{"formula": "Hg2Ga4GeSiP8", "sg": "Pm", "case": "(012) surface", "xc": "r²SCAN", "specific surface energy [J/m2]": 0.65}
{"formula": "Ga4AlP3As2", "sg": "R3m", "xc": "r²SCAN", "formation energy [eV/atom]": -0.53}
{"formula": "GaZr4Ge3", "sg": "Pm", "xc": "r²SCAN", "real part of the relative permittivity at 633 nm": 3.4, "imaginary part of the relative permittivity at 633 nm": 18}
{"formula": "Pb(111) on HfO2(110) (polar orthorhombic hafnia structure)", "xc": "r²SCAN+rVV10 with HSE06 band edges", "n-type Schottky barrier [eV]": 2.62}